Calculated properties

DFT (r2SCAN) gives the ZnCd<sub>4</sub>O<sub>5</sub>(11-20) surface (No. 160) (ZnCd4O5-terminated, with ZnCd4O5 beneath) an outward relaxation of surface Zn atoms relative to the slab center of -0.74 angstrom.